First-principles data

crystal  symmetry  theory  absorptive part of the interband relative permittivity at 0.5 eV  absorptive part of the interband relative permittivity at 0.75 eV  absorptive part of the interband relative permittivity at 1 eV  absorptive part of the interband relative permittivity at 1.25 eV  absorptive part of the interband relative permittivity at 1.5 eV  absorptive part of the interband relative permittivity at 2 eV
MgZrRh  Pnma  DFT (r2SCAN)  86  60  41  33  25  20